Simulation summary

| compound | symmetry | theory | absorption of a small sphere in water (400 to 700 nm) [μm²/μm³] | absorption of a small sphere in water (700 to 1350 nm) [μm²/μm³] |
|---|---|---|---|---|
| Hf₆TiSb₂ | P6̄2m | r2SCAN | 14 | 4.4 |
| Sc2MgRh3 | P-3m1 | r2SCAN | 23 | 4.6 |
| NbPtAuZn | P4mm | r2SCAN | 17 | 4.5 |
| ScZr₂NiCu₂Al₃ | Amm2 | r2SCAN | 15 | 5.7 |
| Mg5Au6Al | Immm | r2SCAN | 7.2 | 2.4 |
| Pd2InSn | Imma | r2SCAN | 15 | 5.3 |
| Y₃NiRh₂ | P4/mmm | r2SCAN | 23 | 6.7 |
| LaPd2PtGe | I4mm | r2SCAN | 16 | 6.1 |
| Sc4InGaC2 | P-6m2 | r2SCAN | 21 | 5.8 |
| AlTi₃N₄ | Pm3̄m | r2SCAN | 41 | 3.4 |
| BaFeZnGa₂ | P4/mmm | r2SCAN | 13 | 3.6 |
| RhPtZn | Cm | r2SCAN | 16 | 3.2 |